Simulation summary

VIr<sub>5</sub>Ga<sub>4</sub> (space group P4/mmm, #123) by r2SCAN meta-GGA => energy above the convex hull 68 meV per atom, crystal binding energy relative to isolated atoms 5.63 eV atom⁻¹, density of states at the Fermi level 0.35 per eV per atom, γ<sub>bare</sub> 8.2 mJ/(mol K²), theoretical density 15.47 g/cc, formation enthalpy with spin-orbit coupling -0.438 eV atom⁻¹
Ba3Cu2Ga3 (space group C2/m) by r2SCAN meta-GGA => energy above the convex hull 66 meV per atom, crystal binding energy relative to isolated atoms 3.11 eV atom⁻¹, density of states at the Fermi level 0.65 per eV per atom, γ<sub>bare</sub> 12.24 mJ/(mol K²), theoretical density 5.44 g/cc
CsRb<sub>2</sub>As<sub>2</sub> (space group C2/m, #12) by r²SCAN+rVV10 => energy above the convex hull 54 meV per atom, crystal binding energy relative to isolated atoms 2.21 eV atom⁻¹, density of states at the Fermi level 0.43 per eV per atom, γ<sub>bare</sub> 5.05 mJ/(mol K²), theoretical density 4.07 g/cc
Gd<sub>6</sub>Ni<sub>2</sub>Sn (space group Immm, #71) by r2SCAN meta-GGA => energy above the convex hull 37 meV per atom, crystal binding energy relative to isolated atoms 4.45 eV atom⁻¹, density of states at the Fermi level 0.60 per eV per atom, γ<sub>bare</sub> 12.78 mJ/(mol K²), theoretical density 8.32 g/cc, formation enthalpy with spin-orbit coupling -0.379 eV atom⁻¹
Y<sub>2</sub>Ni<sub>2</sub>Ge<sub>3</sub> (space group Cmcm, #63) by r2SCAN meta-GGA => energy above the convex hull 29 meV per atom, crystal binding energy relative to isolated atoms 4.93 eV atom⁻¹, density of states at the Fermi level 0.46 per eV per atom, γ<sub>bare</sub> 7.56 mJ/(mol K²), theoretical density 6.97 g/cc
VNi<sub>12</sub>As<sub>3</sub> (space group P4/mmm, #123) by r2SCAN meta-GGA => energy above the convex hull 63 meV per atom, crystal binding energy relative to isolated atoms 4.46 eV atom⁻¹, density of states at the Fermi level 0.70 per eV per atom, γ<sub>bare</sub> 26.4 mJ/(mol K²), theoretical density 9.10 g/cc
YAgGa (space group C2/m, #12) by r2SCAN meta-GGA => energy above the convex hull 29 meV per atom, crystal binding energy relative to isolated atoms 3.82 eV atom⁻¹, density of states at the Fermi level 0.43 per eV per atom, γ<sub>bare</sub> 3.06 mJ/(mol K²), theoretical density 7.02 g/cc
Ni6Ge2Sb (space group P-62m) by r2SCAN meta-GGA => energy above the convex hull 115 meV per atom, crystal binding energy relative to isolated atoms 4.38 eV atom⁻¹, density of states at the Fermi level 0.32 per eV per atom, γ<sub>bare</sub> 6.75 mJ/(mol K²), theoretical density 9.08 g/cc, formation enthalpy with spin-orbit coupling -0.136 eV atom⁻¹
La2Fe6Co6P7 (space group P-6) by r2SCAN meta-GGA => energy above the convex hull 94 meV per atom, crystal binding energy relative to isolated atoms 4.77 eV atom⁻¹, density of states at the Fermi level 0.46 per eV per atom, γ<sub>bare</sub> 22.7 mJ/(mol K²), theoretical density 7.38 g/cc
ScRhGe (space group P-62m) by r2SCAN meta-GGA => energy above the convex hull 0.0 meV per atom, crystal binding energy relative to isolated atoms 5.50 eV atom⁻¹, density of states at the Fermi level 0.34 per eV per atom, γ<sub>bare</sub> 2.37 mJ/(mol K²), theoretical density 7.44 g/cc
Ag<sub>7</sub>Te<sub>2</sub>S<sub>2</sub> (space group C2/m, #12) by r2SCAN meta-GGA => energy above the convex hull 95 meV per atom, crystal binding energy relative to isolated atoms 2.79 eV atom⁻¹, density of states at the Fermi level 0.41 per eV per atom, γ<sub>bare</sub> 10.7 mJ/(mol K²), theoretical density 7.03 g/cc, formation enthalpy with spin-orbit coupling -0.013 eV atom⁻¹
Sc<sub>2</sub>ZnSn (space group P4/mmm, #123) by r2SCAN meta-GGA => energy above the convex hull 99 meV per atom, crystal binding energy relative to isolated atoms 3.72 eV atom⁻¹, density of states at the Fermi level 0.57 per eV per atom, γ<sub>bare</sub> 5.36 mJ/(mol K²), theoretical density 5.57 g/cc, formation enthalpy with spin-orbit coupling -0.523 eV atom⁻¹
CaLaCo<sub>4</sub>P<sub>4</sub> (space group P4/mmm, #123) by r2SCAN meta-GGA => energy above the convex hull 1 meV per atom, crystal binding energy relative to isolated atoms 4.78 eV atom⁻¹, density of states at the Fermi level 0.50 per eV per atom, γ<sub>bare</sub> 11.7 mJ/(mol K²), theoretical density 5.96 g/cc
Sr3Pd4Sn7 (space group C2/m) by r2SCAN meta-GGA => energy above the convex hull 48 meV per atom, crystal binding energy relative to isolated atoms 3.83 eV atom⁻¹, density of states at the Fermi level 0.42 per eV per atom, γ<sub>bare</sub> 14.0 mJ/(mol K²), theoretical density 7.49 g/cc, formation enthalpy with spin-orbit coupling -0.641 eV atom⁻¹
Cr3MnGa2 (space group P4mm) by r2SCAN meta-GGA => energy above the convex hull 39 meV per atom, crystal binding energy relative to isolated atoms 3.32 eV atom⁻¹, density of states at the Fermi level 0.54 per eV per atom, γ<sub>bare</sub> 7.68 mJ/(mol K²), theoretical density 6.96 g/cc
TiNi<sub>12</sub>Zn<sub>3</sub> (space group P4/mmm, #123) by r2SCAN meta-GGA => energy above the convex hull 11 meV per atom, crystal binding energy relative to isolated atoms 4.26 eV atom⁻¹, density of states at the Fermi level 0.64 per eV per atom, γ<sub>bare</sub> 24.0 mJ/(mol K²), theoretical density 8.86 g/cc
Ca<sub>3</sub>NiP<sub>4</sub> (space group Immm, #71) by r2SCAN meta-GGA => energy above the convex hull 79 meV per atom, crystal binding energy relative to isolated atoms 4.09 eV atom⁻¹, density of states at the Fermi level 0.23 per eV per atom, γ<sub>bare</sub> 4.40 mJ/(mol K²), theoretical density 3.02 g/cc
BaNi<sub>4</sub>Si<sub>12</sub> (space group Im-3, #204) by r2SCAN meta-GGA => energy above the convex hull 250 meV per atom, crystal binding energy relative to isolated atoms 4.59 eV atom⁻¹, density of states at the Fermi level 0.37 per eV per atom, γ<sub>bare</sub> 14.8 mJ/(mol K²), theoretical density 4.36 g/cc
YMn4Am3O12 (space group Pm) by r²SCAN+U => energy above the convex hull 17 meV per atom, density of states at the Fermi level 0.03 per eV per atom, γ<sub>bare</sub> 1.6 mJ/(mol K²), theoretical density 8.63 g/cc, formation enthalpy with spin-orbit coupling -2.818 eV atom⁻¹
HfZrTiNi3PdAs4 (space group Pm) by r2SCAN meta-GGA => energy above the convex hull 33 meV per atom, crystal binding energy relative to isolated atoms 5.01 eV atom⁻¹, density of states at the Fermi level 0.19 per eV per atom, γ<sub>bare</sub> 4.8 mJ/(mol K²), theoretical density 8.48 g/cc, formation enthalpy with spin-orbit coupling -0.801 eV atom⁻¹
Y4Ni2Ge4Bi (space group C2/m) by r2SCAN meta-GGA => energy above the convex hull 66 meV per atom, crystal binding energy relative to isolated atoms 4.78 eV atom⁻¹, density of states at the Fermi level 0.35 per eV per atom, γ<sub>bare</sub> 9.1 mJ/(mol K²), theoretical density 7.18 g/cc, formation enthalpy with spin-orbit coupling -0.812 eV atom⁻¹
LaTaGe<sub>3</sub> (space group P6<sub>3</sub>/mmc, #194) by r2SCAN meta-GGA => energy above the convex hull 0.0 meV per atom, crystal binding energy relative to isolated atoms 5.32 eV atom⁻¹, density of states at the Fermi level 0.47 per eV per atom, γ<sub>bare</sub> 5.55 mJ/(mol K²), theoretical density 8.64 g/cc, formation enthalpy with spin-orbit coupling -0.611 eV atom⁻¹
Pd<sub>2</sub>ZnAl<sub>3</sub> (space group P4/mmm, #123) by r2SCAN meta-GGA => energy above the convex hull 83 meV per atom, crystal binding energy relative to isolated atoms 3.99 eV atom⁻¹, density of states at the Fermi level 0.18 per eV per atom, γ<sub>bare</sub> 2.52 mJ/(mol K²), theoretical density 6.89 g/cc
Sc<sub>2</sub>IrCuGa<sub>4</sub> (space group Amm2, #38) by r2SCAN meta-GGA => energy above the convex hull 2 meV per atom, crystal binding energy relative to isolated atoms 4.49 eV atom⁻¹, density of states at the Fermi level 0.36 per eV per atom, γ<sub>bare</sub> 6.72 mJ/(mol K²), theoretical density 7.98 g/cc, formation enthalpy with spin-orbit coupling -0.680 eV atom⁻¹